Calculated properties

## Ho2O2(SO4) (C2/c)
r²SCAN results
distance between the nearest sulfur and oxygen atoms: 1.47 angstrom
distance between the nearest holmium and oxygen atoms: 2.22 angstrom

## B1 C1 Fe2 Zr1 (Cmcm, #63)
r²SCAN results
Zr 4d PDOS per atom integrated over occupied states: 2.9
Fe 3d PDOS per atom integrated over occupied states: 6.7
iron 3d band centre (filled states only, Fermi level at zero): -3.04 eV
B 2p PDOS per atom integrated over occupied states: 2.7
boron 2p band centre (filled states only, Fermi level at zero): -3.89 eV
C 2p PDOS per atom integrated over occupied states: 3.4

## La2Pd3Ga4Si (P-4m2)
r²SCAN results
zz component of the La electric-field-gradient tensor in its principal axis system: 6.13 ×10²¹ V/m²
(Vxx − Vyy)/Vzz at the La site: 0.85
magnitude of the La quadrupole coupling constant: 30.5 MHz
highest-frequency La NQR line: 6.03 MHz
zz component of the Si electric-field-gradient tensor in its principal axis system: -3.90 ×10²¹ V/m²
(Vxx − Vyy)/Vzz at the Si site: 0.00

## IrB2 (Pmmn)
GGA-PBEsol results
Debye temperature from elastic constants: 458.7 K

## Li3NbO4 (I-43m)
mBJ results
theoretical widest DOS gap near the Fermi level EF: 4.866 eV
theoretical HOMO-LUMO gap: 4.866 eV

## S2 Sn1 Te2 W1 (Cm, #8), As-for-Te substitution (9-fold site), substituted fraction x = 1/12
r²SCAN+rVV10+SOC results
remark: doubtful: the cells may differ in a second way, such as a distortion that only some of them made, so their differences needn't come from the stated change
D(E) averaged from about 0.4 eV below to about 0.4 eV above EF: 0.343 states/eV per atom

## Mo1 O6 Sr3 (P21/c, #14), p-type transport
HSE06 + SOC results
remark: The holes are so heavy that they may hop rather than move in bands, which the calculation assumes
maximum power factor divided by relaxation time at 300 K: 16 ×10¹⁰ W/(m K² s)
maximum power factor divided by relaxation time at 600 K: 18 ×10¹⁰ W/(m K² s)
maximum power factor divided by relaxation time at 900 K: 17 ×10¹⁰ W/(m K² s)

## F7 Fe1 Ni2 (C2221, #20)
r²SCAN+U results
ΔHf: -2.42 eV per atom

## Ni2Si (Pnma)
r²SCAN results
resistivity temperature coefficient α at 300 K: 0.38 % per K
ρ(77 K): 2.5 μΩ-cm
8 nm wire resistivity at 300 K along the best of three axes: 29 μΩ-cm
current-weighted average electron MFP ⟨ℓ⟩ at 300 K: 7.3 nm
Drude lifetime τD at T = 300 K: 14 fs
κel at 300 K from the Wiedemann–Franz relation: 40 W/mK

## Al7 Fe5 La1 (C2, #5), Pb-for-Al substitution (next to 7 Al, 6 Fe and 1 La), substituted fraction x = 1/14
PBEsol+DMFT results
largest long-lived d-shell local moment in the paramagnetic state: 1.685 μ_B
max. instantaneous d moment: 2.262 μ_B

## B11 C5 P11 Si5 (Pmm2, #25)
r²SCAN+rVV10 results
density ρ: 3.06 g/cm3
decomposition energy ΔEd (compound minus competing phases): 47 meV atom⁻¹
cohesive energy: 5.74 eV per atom

## Mo1 Ni1 P2 (P63/mmc, #194), conduction electrons
HSE06 + SOC results
Seebeck coefficient at 300 K and a carrier concentration of 1e+18 cm⁻³: 1 μV K⁻¹